InAl5As6 in Pm; DFT-LDA; cell volume: 277.3 Å³; number of formula units Z: 1
Mg-Ir-Rh compound Mg6IrRh2 in P-3m1; r²SCAN; unit cell volume: 148.6 Å³; number of atoms in the cell: 9
Cu3Au-type PtCu3; DFT-LDA; unit-cell volume: 47.70 Å³; number of atoms in the cell: 4
Ir-Mn compound IrMn in P4/mmm; MACE-MPA-0 (machine-learned potential); cell volume V: 27.30 Å³; number of atoms in the cell: 2
aluminum gallium nitride AlGa5N6 in P31m; PET-MAD-S 1.6 (machine-learned potential); volume of the unit cell: 134.5 Å³; number of formula units Z: 1
BaCaNb2O6 in P4/mmm; WC; conventional cell volume: 131.3 Å³; number of formula units Z: 1
Ge5S6 in R-3m; r²SCAN+D4; volume of the unit cell (hexagonal axes, 33 atoms): 681.1 Å³; volume per atom: 20.64 Å³
sodium copper nitride NaCu2N in P4/mmm; r²SCAN; conventional cell volume (Z = 1): 67.25 Å³
lanthanum copper indium germanide La2Cu4InGe3 in P-4m2; r²SCAN; unit cell volume: 188.3 Å³; number of atoms in the cell: 10; volume per atom: 18.83 Å³
brannerite-type zinc metavanadate in C2/m; r²SCAN; conventional cell volume (Z = 2): 200.3 Å³
Cd4Te3Se in P-43m; DFT-LDA; volume of the unit cell (8 atoms): 248.8 Å³
Na2InSbIBr5 in P1; MACE-MPA-0 (machine-learned potential); conventional cell volume (Z = 1): 365.3 Å³; volume per atom: 36.53 Å³
ReCuAl2 in P4/mmm; r²SCAN; unit cell volume: 53.76 Å³; number of formula units Z: 1
magnesium ditelluride in Pnnm; PET-OMAD-S (machine-learned potential); volume of the conventional unit cell (6 atoms): 177.1 Å³; volume per atom: 29.52 Å³
tantalum copper carbide Ta4CuC in Cm; r²SCAN; cell volume V: 2329 Å³; number of formula units Z: 26
tin zinc sulfide SnZnS2 in P3m1; rev-vdW-DF2; conventional cell volume: 189.8 Å³; number of atoms in the cell: 8
Cs2HfF6 in R-3; DFT-LDA; unit cell volume (hexagonal axes, Z = 3): 513.3 Å³
fcc magnesium metal; GGA-PBE; unit cell volume: 92.35 Å³; number of atoms in the cell: 4
PtSeS in F-43m; r²SCAN+rVV10; unit-cell volume: 1049 Å³; number of formula units Z: 16
Sr2SeTe in P4/nmm; r²SCAN; conventional cell volume: 318.6 Å³; number of formula units Z: 2
Ga2NP in Cm; PET-OMAD-S (machine-learned potential); unit cell volume (Z = 4): 245.8 Å³
FeGe2S5 in C2221; r²SCAN; unit-cell volume: 707.8 Å³; number of formula units Z: 4; volume per atom: 22.12 Å³
W3Mo3B2P2 in Amm2; DFT-LDA; unit cell volume: 247.8 Å³; number of formula units Z: 2
sodium lithium potassium sulfide NaLiK2S2 in C2; r²SCAN; unit cell volume (12 atoms): 308.0 Å³
ScBr3(ClO2)2 in C2; r²SCAN; conventional cell volume (20 atoms): 483.4 Å³
CuAlO2 in R3m; rigid-ion Morse (force field); unit cell volume (hexagonal axes, Z = 3): 112.2 Å³
TlHf2AsSe2 in P-3m1; r²SCAN+rVV10; volume of the unit cell (Z = 1): 143.5 Å³
NaAgCd4Ga2Se8 in Pm; GGA-PBEsol; volume of the unit cell (16 atoms): 429.5 Å³; volume per atom: 26.84 Å³
high-temperature tetragonal niobium oxide phosphate; r²SCAN; cell volume V (Z = 2): 170.0 Å³
Hf-Mn-Cu compound HfMn2Cu3 in P4/mmm; r²SCAN (remark: doubtful); volume of the unit cell (6 atoms): 86.77 Å³
Li2SiO3 in Cmc21; HSE; cell volume V: 235.4 Å³; number of atoms in the cell: 24; volume per atom: 9.810 Å³
cesium gold thorium selenide Cs2Au2ThSe4 in C2/m; r²SCAN+rVV10; volume of the unit cell: 548.6 Å³; number of formula units Z: 2